Simulation summary

We ran r²SCAN+U on pyrochlore Gd2Ru2O7 and found that its unit cell volume (Z = 8) is 1075 Å³.
When Sc4Co3Ru intermetallic (P4/mmm, #123) is calculated with r²SCAN, the unit cell volume (Z = 1) is 126.1 Å³.